Computed values

[SevenNet-l3i5 (machine-learned potential)] YInIr2O7 (Imma): unit cell volume (Z = 4) = 529.5 Å³, volume per atom = 12.03 Å³
[r2SCAN+rVV10] CuRb2TaTe4 (Fddd, orthorhombic): unit-cell volume (Z = 8) = 2309 Å³
[r²SCAN] N4Ti3W (Pm-3m, cubic): volume of the conventional unit cell = 76.88 Å³, number of atoms in the cell = 8
[r²SCAN] AuBiCsNa (Ama2, orthorhombic): cell volume V (16 atoms) = 625.2 Å³
[GAM] La8NP3S3 (R-3m, rhombohedral): unit-cell volume (hexagonal axes, 45 atoms) = 1265 Å³
[PBE] GaLi3 (Fm-3m, cubic): cell volume V = 256.3 Å³, number of formula units Z = 4, volume per atom = 16.02 Å³
[r2SCAN+rVV10] Pd2Te3 (Cmcm, orthorhombic): unit cell volume (20 atoms) = 559.6 Å³
[PW91] rutile HfO2 (P42/mnm, tetragonal): unit cell volume (6 atoms) = 76.20 Å³
[TM] zinc-blende GaN (F-43m, cubic): unit-cell volume (Z = 4) = 91.82 Å³
[SOGGA] MoSi2-type Au2Al (I4/mmm): cell volume = 95.57 Å³, number of formula units Z = 2, volume per atom = 15.93 Å³
[r2SCAN+U] BaCoO8S2 (P-3, trigonal): unit cell volume (12 atoms) = 161.2 Å³
[PET-OMAD-S (machine-learned potential)] Ag6Cl5I (Cmmm, orthorhombic): unit cell volume (24 atoms) = 514.4 Å³
[r²SCAN] ordered LiTa0.75Nb0.25O3 (R3, rhombohedral): cell volume (hexagonal axes) = 631.2 Å³, number of atoms in the cell = 60, volume per atom = 10.52 Å³
[r²SCAN] Rh2TaZn (Fm-3m, cubic): unit cell volume (16 atoms) = 233.3 Å³
[HSE06] PdPtAg2 (F222): cell volume = 259.0 Å³, number of formula units Z = 4
[r²SCAN] cubic HfO7V2 (Pa-3, cubic): unit-cell volume (Z = 4) = 698.8 Å³
[LAK] AlGaSSe2 (Cc, monoclinic): volume of the unit cell (Z = 4) = 502.5 Å³
[r2SCAN+U] Cu3GeSi2O9 (P21/m): unit cell volume (Z = 2) = 353.1 Å³
[SevenNet-l3i5 (machine-learned potential)] TaTi (Cmmm, orthorhombic): volume of the unit cell = 70.57 Å³, number of formula units Z = 2
[HSE06] AgLiNaSb (F-43m, cubic): volume of the conventional unit cell (Z = 4) = 322.7 Å³
[r²SCAN] Cs4HgP2 (R-3m, rhombohedral): unit cell volume (hexagonal axes) = 953.4 Å³, number of formula units Z = 3
[PBEsol] Ba4IrPb12 (Im-3m, cubic): volume of the unit cell = 1041 Å³, number of atoms in the cell = 34, volume per atom = 30.61 Å³
[r²SCAN] Ca4O10Zr3 (I4/mmm, tetragonal): cell volume V (Z = 2) = 479.8 Å³
[PET-OMat-S (machine-learned potential)] AlGa2N5Sc2 (R3m, rhombohedral): volume of the unit cell (hexagonal axes) = 306.6 Å³, number of formula units Z = 3
[r²SCAN] I4K2NaTl (P2/m, monoclinic): volume of the unit cell = 335.6 Å³, number of formula units Z = 1
[r2SCAN+rVV10] Br5MnRb2 (P4/mmm, tetragonal): cell volume = 275.4 Å³, number of atoms in the cell = 8, volume per atom = 34.43 Å³
[PBEsol] AsCuOTh (P4/nmm, tetragonal): cell volume = 129.0 Å³, number of formula units Z = 2
[r²SCAN] FeGa (P4/mmm, tetragonal): unit cell volume (2 atoms) = 26.08 Å³
[PBEsol+D3] FKO4SZn (C2/c, monoclinic): unit-cell volume = 406.7 Å³, number of formula units Z = 4
[r²SCAN] Cd2Hg3S5TeZn (P1, triclinic): volume of the unit cell = 313.1 Å³, number of atoms in the cell = 12
[PBE] C5Si5SnZr (Cm, monoclinic): conventional cell volume (Z = 2) = 316.8 Å³, volume per atom = 13.20 Å³
[CAM-B3LYP] AuRhS2 (R-3m, rhombohedral): unit cell volume (hexagonal axes, 12 atoms) = 230.9 Å³, volume per atom = 19.24 Å³